Calculated properties

| Formula | Symmetry | System | Theory | Result | measured |
|---|---|---|---|---|---|
| NiKPS<sub>4</sub> | P4<sub>2</sub>/mnm, no. 136 | - | HSE06 hybrid DFT | high-frequency dielectric constant ε<sub>∞</sub> 3.76; optical refractive index 1.94; birefringence 0.269; sub-bandgap reflectance 0.102; electronic polarizability 20.5 Å³ per formula unit | - |
| MnLi<sub>2</sub>I<sub>4</sub> | I-42m, no. 121 | - | r2SCAN+U+rVV10 | energy separation to the next valence band of the same spin 0.12 eV | - |
| Ga<sub>3</sub>Mo<sub>2</sub>Hf<sub>4</sub>C<sub>3</sub> | C2/c, no. 15 | - | r2SCAN meta-GGA | V<sub>zz</sub>(Mo) 1.05 ×10²¹ V/m²; Mo quadrupolar asymmetry parameter η<sub>Q</sub> 0.69; modulus of the molybdenum nuclear quadrupole coupling e²Qq/h 0.559 MHz; highest-frequency Mo NQR line 0.156 MHz | - |
| Sc4Ni2C5 | Pmm2 | - | r2SCAN meta-GGA | minimum C–C interatomic distance 1.39 angstrom; shortest Ni–C bond length 1.87 angstrom; shortest Sc–C bond length 2.17 angstrom | - |
| C<sub>10</sub>H<sub>10</sub>Cl<sub>5</sub>FeN<sub>2</sub> | Ama2, no. 40 | - | r2SCAN+rVV10 shifted to the HSE06 gap | long-wavelength limit of the optical refractive index n<sub>∞</sub> 1.87; high-frequency dielectric constant ε<sub>∞</sub> 3.50; RI at 589 nm 1.95; birefringence Δn at long wavelengths 0.202; 589 nm birefringence 0.240; Abbe value 13 | - |
| La2Pt6AlSi | Pmmn | - | r2SCAN meta-GGA | spectral extent of optical hyperbolicity 0.00 eV; average interband ε₂ between 800 and 2500 nm 37 | - |
| BaHgO2 | R-3m | - | r2SCAN meta-GGA | a-axis lattice thermal conductivity at 300 K (r2SCAN, phonon BTE) 5.93 W/(m·K); b-axis lattice thermal conductivity at 300 K from the Boltzmann transport equation with r2SCAN 5.93 W/(m·K); κ<sub>L</sub>,c(300 K) from DFT (r2SCAN) + phonon BTE 9.91 W/(m·K); Λ<sub>50</sub> at 300 K (phonon BTE, r2SCAN) 64.6 nm; directionally averaged lattice thermal conductivity κ<sub>l</sub> at 300 K for a monoisotopic composition (Peierls–Boltzmann equation, r2SCAN) 7.29 W/(m·K); four-phonon (4ph) share of scattering among the phonons responsible for heat transport at 300 K from the Peierls–Boltzmann equation in r2SCAN 13.6 % | - |
| LaNiSb | F-43m | - | r2SCAN meta-GGA | formation enthalpy -0.9 eV/atom | - |
| VMoTi<sub>2</sub>N<sub>4</sub> | P3m1, no. 156 | - | DFT (PBEsol) | elastic tensor component C<sub>13</sub> 166.8 GPa; elastic tensor component C<sub>33</sub> 744.8 GPa; elastic tensor component C<sub>44</sub> 202.8 GPa; largest local magnetic moment (spin contribution) 0.330 μ_B; Poisson's ratio ν<sub>H</sub> in the Hill approximation 0.233; longitudinal sound velocity v<sub>l</sub> (polycrystalline) 9.454 km/s | - |
| monoclinic MoZnO<sub>4</sub> | - | at 600 K | r2SCAN meta-GGA | median speed of heat-carrying phonons along the lowest-κ direction 1.6 km/s; median lifetime of phonons carrying heat along the worst-conducting direction 1.0 ps | - |
| ZnBaF<sub>6</sub> | R-3m, no. 166 | - | r2SCAN meta-GGA | net spin moment 0.0 μ_B/atom | - |
| Al<sub>2</sub>CuO<sub>4</sub> | I4<sub>1</sub>/amd, no. 141 | - | r2SCAN meta-GGA | shear modulus G 89.6 GPa; E-modulus 235 GPa; Poisson's coefficient ν 0.31; ρ<sub>calc</sub> 4.62 g/cm^3; bulk modulus (K) 200 GPa; universal anisotropy index A^U 0.33 | Al2CuO4 (spinel, Fd-3m): density 4.55 g/cm³ (X-ray density) |
| Au(111)/Ru(10-11) stack | - | - | r2SCAN+rVV10 | work of separation 3.54 J m⁻²; shortest interfacial contact distance 2.68 angstrom; Φ(Au) − Φ(Ru) 0.24 eV | - |
| GaZnTlCl<sub>4</sub> | P2<sub>1</sub>/m, no. 11 | - | r2SCAN+rVV10 | calculated energy band gap 3.4 eV | - |
| AlCdLa<sub>3</sub>S<sub>7</sub> | P6<sub>3</sub>, no. 173 | - | r2SCAN meta-GGA | highest infrared-active longitudinal optical mode frequency 480 cm-1 | - |
| spinel Mn<sub>2</sub>ZnO<sub>4</sub> | - | at 600 K | r2SCAN+U | median free path ℓ of the phonons that carry heat 46 nm; median group velocity v<sub>g</sub> of the heat carriers 3.3 km/s; median lifetime of heat-carrying phonons 10 ps | - |